Simulation summary

amorphous-SiO₂/mostly crystalline HfO₂ interface with an oxide layer of Gd and Th in a 75:25 ratio by r2SCAN meta-GGA (remark: a learned potential made the glass) -> threshold voltage shift ΔVth -0.355 V, change in thickness on adding the layer 2.784 Å, formation energy E_f per cation (crystalline oxide reference) 0.040 eV